First-principles data

We ran r2SCAN+rVV10 with HSE06 band edges on a LaRu$_{2}$(110) (Fd$\bar{3}$m)/CuBS$_{2}$(101) (I$\bar{4}$2d) stack (remark: this method failed a lab check: a barrier's change between two metals on one substrate) and found that its n-type barrier height is 1.53 eV and its p-type barrier height is 1.20 eV.

We ran rVV10 on SnMnSe$_{4}$ in P2/m, #10 (magnetic ordering: 90° spiral) and found that its average DOS within approximately ±0.4 eV of the Fermi level is 0.389 states/eV per atom and its max. atomic spin moment m$_{s}$ is 2.821 Bohr magnetons.

We ran r2SCAN+D3(BJ) on Sn$_{3}$Zr$_{2}$S$_{5}$Se$_{5}$ in Cm, #8 and found that its formation energy is -0.95 eV/atom.

We ran r2SCAN meta-GGA on MgNb2Rh3Sb3 in Cc and found that its formation energy is -0.71 eV/atom.

We ran r2SCAN meta-GGA on MgFe3P2 in C2/m and found that its mean atoms-in-molecules (AIM) basin volume for Mg is 5.7 Å3, its mean atoms-in-molecules (AIM) basin volume for Fe is 11.7 Å3 and its mean atoms-in-molecules (AIM) basin volume for P is 18.6 Å3.

When the (101) surface of YSc2AlC in P4/mmm (ending in half a plane of YSc over ScAlC) is calculated with r2SCAN meta-GGA, the mean tensile surface stress (τ$_{11}$ + τ$_{22}$)/2 is 1.5 N/m.

When C$_{13}$H$_{9}$BF$_{2}$N$_{2}$S in Cc, #9 is calculated with r2SCAN+rVV10, the B-site V$_{zz}$ is 0.24 ×10²¹ V/m², the η of the EFG at B is 0.83, the magnitude of the B quadrupole coupling constant is 0.232 MHz, the highest zero-field quadrupole resonance frequency of the B nuclei is 0.128 MHz, the S-site V$_{zz}$ is 15.3 ×10²¹ V/m² and the η of the EFG at S is 0.33.

We ran HSE06 hybrid DFT on VMg$_{30}$CuO$_{32}$ in Pmmm, #47 and found that its largest magnitude of the magnetisation integrated over one V-centred atomic sphere is 1.51 Bohr magnetons.

We ran LAK on grossular (Al$_{2}$Ca$_{3}$Si$_{3}$O$_{12}$) and found that its calculated E$_{g}$ is 5.92 eV.

We ran r2SCAN meta-GGA on the BeCu$_{2}$SiS$_{4}$ (001) surface in I$\bar{4}$2m, #121 (half a plane of Cu termination above 2 S) and found that its unoccupied surface-state position below the conduction band edge is 0.10 eV and its mean tensile surface stress (τ$_{11}$ + τ$_{22}$)/2 is -0.7 N/m.

We ran r2SCAN meta-GGA on HfY$_{7}$ in Fm$\bar{3}$m, #225 and found that its Y 4d electron count per atom (filled states) is 2.1, its E$_{F}$-referenced center of mass of the occupied Y 4d partial DOS is -1.01 eV, its Hf 5d electron count per atom (filled states) is 2.8 and its E$_{F}$-referenced center of mass of the occupied Hf 5d partial DOS is -0.92 eV.

When AlZn$_{2}$Au$_{2}$ in Cmc2$_{1}$, #36 is calculated with DFT (PBEsol), the formation energy is -0.27 eV/atom.

When NpAl3 in Pm-3m is calculated with r2SCAN meta-GGA, the Bader partial charge averaged over Np sites is 0.52 e and the Bader partial charge averaged over Al sites is -0.17 e.

When BaCF in C2/m, #12 (+4.5% shear, axes [100] and [010]) is calculated with DFT (PBEsol), the total energy per atom referenced to zero strain is 2.931 meV/atom and the τ$_{shear}$ is 0.966 GPa.

When Sb$_{2}$Te$_{3}$ in P$\bar{3}$m1, #164 (calculated at 300 K) is calculated with r2SCAN+rVV10, the median heat-carrier MFP is 18 nm, the median v$_{g}$ (heat carriers) is 1.4 km s⁻¹ and the median relaxation time of heat-carrying phonons is 13 ps.

We ran r2SCAN+rVV10 on amorphous Si82N12O6 at 2.374 g/cm³ (remark: a learned potential made the glass) and found that its modulus of elasticity is 121.095 GPa, its avg. bond length is 2.209 angstrom, its formation energy per atom (E$_{form}$) is -0.217 eV/atom and its pressure is -1.606 GPa.